Simulation summary

PdLiP in F-43m, No. 216 by HSE12s → bulk modulus B 100 GPa
CuTiSiAs in P4/nmm, No. 129 by r2SCAN (remark: metallic, and in good metals electrons carry most of the heat) → ratio of bulk to shear moduli (K/G) 1.70, speed of sound (longitudinal) 6.19 km s⁻¹, transverse elastic wave velocity v_t 3.55 km s⁻¹, mean acoustic wave velocity 3.95 km s⁻¹, Debye temperature T_D 481 K, κ_min 1.2 W/mK
Zr₄Bi₄Ba₃K₅O₂₄ in P-43m, No. 215 by r2SCAN → cell volume per atom 14.6 Å^3/atom
SrRhP₂O₈ in C2/m, No. 12 by r2SCAN → b-axis hole effective mass 1.8 m_e, hole effective mass along the c axis 30 m_e
beryllium sulphide (BeS) in P-3m1, No. 164 by MACE-MPA-0+D3(BJ) (machine-learned potential) → relative energy vs. the wurtzite polymorph 110.0 meV per atom
Mn₂MgSeTe₂ in Immm, No. 71 by r2SCAN (remark: not the ground state; without LO-TO splitting) → top zone-centre optical mode 217 1/cm
α-Tl(0001)/cubic RuAl(110) stack by r²SCAN+rVV10 → ideal work of separation (W_sep) 2.09 J/m2, shortest interfacial contact distance 2.77 angstrom, contact potential difference Φ(film) − Φ(substrate) -1.10 eV
Rh₂CoGeO₆ in R3, No. 146 by r²SCAN+U → single-crystal elastic constant C11 369 GPa, single-crystal elastic constant C12 173 GPa, single-crystal elastic constant C13 169 GPa, single-crystal elastic constant C33 297 GPa, single-crystal elastic constant C44 114 GPa, single-crystal elastic constant C14 -10.7 GPa
Fe₃MnAs₄ in Pm, No. 6 by r2SCAN (remark: metallic, and in good metals electrons carry most of the heat) → ratio of bulk to shear moduli (K/G) 1.07, speed of sound (longitudinal) 4.79 km s⁻¹, transverse elastic wave velocity v_t 3.09 km s⁻¹, mean acoustic wave velocity 3.39 km s⁻¹, Debye temperature T_D 412 K, κ_min 1.0 W/mK
Co₄W₂Ti₂CaNaGeAs₅ in Pm, No. 6 by r2SCAN → heat of formation -0.48 eV atom⁻¹
In₂AgTe₃ in Imm2, No. 44 by r²SCAN+rVV10 → shear modulus G 11.4 GPa, Young's modulus of elasticity 30.4 GPa, Poisson ratio 0.34, density ρ 5.87 g/cm³, modulus of hydrostatic compression 23.0 GPa, Ranganathan–Ostoja-Starzewski anisotropy index 3.3
Ge₂As₂Te₅ in P-3m1, No. 164 by r²SCAN+rVV10 → shear modulus G 29 GPa, Young's modulus of elasticity 70 GPa
In₂Li₂SiSe₆ in Cc, No. 9, point defect Li_In, site 4a at 0.34 0.07 0.01 by r²SCAN+rVV10 with HSE06 band edges (remark: further charges may be stable) → unpaired electron count at charge 0 0.00, unpaired electron count at charge -1 1, unpaired electron count at charge -2 0.00
AgIr₃Sc₄ in P4/mmm, No. 123 by r2SCAN → first-neighbor distance r(Sc–Ir) 2.76 angstrom, first-neighbor distance r(Sc–Ag) 3.00 angstrom
calcium magnesium silicide (CaMgSi) in Pnma, No. 62, point defect La_Ca, in the growth that favours it most by r²SCAN with HSE06 band edges → ΔH_f (E_F = E_VBM + E_g/2) 0.20 eV
MgSrAsF in P4/nmm, No. 129, at 600 K by r2SCAN → lattice thermal conductivity along the a axis within a single 100 nm grain 2.7 W/mK, lattice thermal conductivity along the b axis within a single 100 nm grain 2.7 W/mK, c-axis κ_ph within one 100 nm crystallite 0.88 W/mK